Simulation summary

| crystal | space group | theory | σ/τ (undoped, 900 K) [×10¹⁸ per Ω m s] |
|---|---|---|---|
| RbBiS2 | R-3m | HSE06+SOC | 0.0021 |